Simulation summary

Task: estimate the r2SCAN result for SrLaNi2Sb2 (P-3m1).
Answer: electrons per atom (filled shells, Sb 5s) 1.6, band centre from the Fermi level (filled shells, Sb 5s) -9.46 eV, electrons per atom (filled shells, Sb 5p) 4.1 and band centre from the Fermi level (filled shells, Sb 5p) -2.71 eV

Task: estimate the r2SCAN result for the (0001) Na$_{2}$Nb$_{2}$(P$_{2}$O$_{7}$)$_{3}$ surface (P6$_{3}$/m) (outermost layer half a layer of Na, subsurface Nb).
Answer: outer atoms move out from slab middle (Na) -0.24 Å